Calculated properties

When La2Cu3Ga4Ge (P-4m2) is calculated with r2SCAN, the conventional cell volume is 186.7 Å³ and the number of atoms in the cell is 10.